According to r2SCAN+rVV10 with HSE06 band edges, Mg_Dy in KDyS2 (space group R-3m) has an emission bandwidth at 300 K for electron capture by a center of charge 0 of 0.50 eV.
At the HSE06 level, C20H10F6 (space group C2/c) shows a calculated smallest direct band-gap energy Eg,dir of 2.96 eV and a calculated band gap with SOC of 2.92 eV.
According to r2SCAN, BaSrAu3 (space group Cmcm) has a stiffness matrix element C11 of 55.4 GPa, a stiffness matrix element C12 of 30.7 GPa, a stiffness matrix element C13 of 34.6 GPa, a stiffness matrix element C22 of 79.9 GPa, a stiffness matrix element C23 of 47.5 GPa and a stiffness matrix element C33 of 75.4 GPa.
At the HSE06 level, BaTbAgS3 (space group C2/m) (remark: 4f levels left out) shows a calculated electronic band gap of 1.81 eV.
According to r2SCAN, La2Pt2Al (space group C2/c) has a Fermi-level density of states g(EF) in the presence of SOC of 0.66 per eV per atom and a binding energy per atom relative to free atoms (SOC included) of 5.43 eV/atom.
According to PBEsol, γ2′-CdAu has an e-ph coupling constant of 0.403 and a mean free path le of conduction electrons at 300 K of 15.10 nm.
According to r2SCAN+rVV10 with HSE06 band edges, the cubic Ni(100)/orthorhombic CaMnO3(010) contact (remark: this method failed a lab check: a barrier's change between two metals on one substrate) has a Schottky barrier Φn of -0.185 eV and a Schottky barrier Φp of 2.10 eV.
At the HSE06 level, Ge4Sb2Te7 (space group R-3m) shows a calculated electronic band gap of 0.59 eV.
At the r2SCAN+rVV10 level, α-TiNI (space group Pmmn) (at 600 K) shows a heat-carrier mean free path (median) of 10 nm, a median group velocity of heat-carrying phonons of 2.8 km/s and a median relaxation time of heat-carrying phonons of 4.5 ps.
According to r2SCAN+rVV10, CmSeBr (space group P21/c) has a ΔE to next VB (same spin) of 0.04 eV.
At the r2SCAN level, CaAlGa3O7 (space group P1) (uniaxial ε_[010] = +2%, ε⊥ = 0) (remark: without LO-TO splitting) shows a highest optical phonon frequency at Γ of 864 cm^-1.
At the WC level, Ca2Pt5AuAl4 (space group Cmmm) (ε_[001] = -0.75%, uniaxial) (remark: doubtful) shows an electronic density of states near the Fermi level (within about 0.4 eV) of 0.302 states/eV per atom.